Within r2SCAN, rhombohedral CuCrS$_{2}$ (copper chromium disulfide) [No. 160] is found to have a bulk modulus B of 101 GPa.

Within r2SCAN, tetragonal Sr$_{2}$Pt$_{4}$AuSi$_{3}$ [No. 115] is found to have a reflectance (λ = 450 nm) of 53 %, a reflectance (λ = 550 nm) of 52 %, a reflectance (λ = 633 nm) of 59 % and a reflectance (λ = 650 nm) of 60 %.

Interstitial Cu in amorphous TeO2 (mean over sites) was studied in HSE06 (remark: this method failed its lab check; a learned potential made the glass), where its transition level (+/−) above E$_{v}$ equals 2.43 eV and its transition level (+/−) below E$_{c}$ equals 1.49 eV.

triclinic C$_{8}$H$_{10}$MnN$_{12}$ [No. 2] was studied in r²SCAN+rVV10, where its highest phonon frequency ω$_{max}$ equals 3546 cm-1, its maximum longitudinal phonon frequency at the Gamma point equals 3546 cm-1, its average phonon wavenumber equals 1030 cm-1, its Debye temperature θ$_{D}$ from the average phonon frequency equals 1976 K, its widest gap in the phonon density of states equals 919 cm-1 and its zero-point vibrational energy equals 191.5 meV per atom.

Within r²SCAN+rVV10, the (311) surface of Sc6Pd7Al16 [Fm-3m] is found to have a surface formation energy of 1.75 J/m².

rock salt lanthanum arsenide was studied in LDA (VWN), where its theoretical E$_{gap}$ equals 0.00 eV.

Within LDA, cubic LaCu$_{7}$O$_{12}$ [No. 204] is found to have an electronic density of states near the Fermi level (within about 0.4 eV) of 0.503 states/eV per atom.

A random alloy of (Sb$_{0.75}$Y$_{0.25}$)$_{2}$S$_{3}$ [No. 62] was studied in HSE06, where its theoretical E$_{gap}$ equals 2.15 eV.

Within r2SCAN, tetragonal Ca$_{2}$AgAu$_{4}$Si$_{3}$ [No. 115] is found to have an unscreened plasma frequency of 5.10 eV, an rms band velocity at the Fermi level of 7.58 ×10⁵ m/s, a ρλ of 15.1 ×10⁻¹⁶ Ω m², a lowest Drude plasma frequency of 4.74 eV, a maximum Drude plasma frequency of 5.27 eV and a resistivity–mean free path product along the best axis of 13.8 ×10⁻¹⁶ Ω m².

tetragonal Hf$_{4}$FeSi [No. 124] was studied in r2SCAN, where its Hf 5d PDOS at E$_{F}$ (states/eV/Hf atom) equals 0.57, its Fe 3d PDOS at E$_{F}$ (states/eV/Fe atom) equals 0.55 and its Si 3p PDOS at E$_{F}$ (states/eV/Si atom) equals 0.12.

PaPdGa5 [P4/mmm] was studied in r2SCAN, where its volume equals 18.4 Å3/atom.

rhombohedral CoPdMnNi [No. 160] (superlattice with 1/1 periodicity) was studied in r2SCAN (remark: doubtful), where its volume equals 12.9 Å3/atom.

trigonal BiGeTe$_{3}$ [No. 162] (at a temperature of 600 K) was studied in r²SCAN+rVV10, where its median phonon group velocity (heat-carrying modes, minimum-κ direction) equals 0.83 km/s and its median τ of heat-carrying phonons along the direction of lowest κ equals 26 ps.

A random alloy of Zn0.75Mg1.25PN3 [Cmc21] was studied in r2SCAN, where its enthalpy of mixing equals 0.5 meV per atom, its interaction parameter of mixing Ω$_{mix}$ equals 0.006 eV per shared site, its density ρ equals 3.96 g/cc and its deviation from Vegard's law, (V − V$_{Vegard}$)/V$_{Vegard}$ equals 0.0 %.

Within r²SCAN+rVV10, orthorhombic Cs$_{3}$RuO$_{3}$ [No. 63] is found to have an elastic stiffness constant C$_{11}$ of 49.1 GPa, an elastic stiffness constant C$_{12}$ of 21.3 GPa, an elastic stiffness constant C$_{13}$ of 16.5 GPa, an elastic stiffness constant C$_{22}$ of 60.2 GPa, an elastic stiffness constant C$_{23}$ of 20.0 GPa and an elastic stiffness constant C$_{33}$ of 63.6 GPa.

cubic ZrV$_{3}$C$_{4}$ [No. 221] was studied in HSE06, where its theoretical E$_{gap}$ equals 0.00 eV.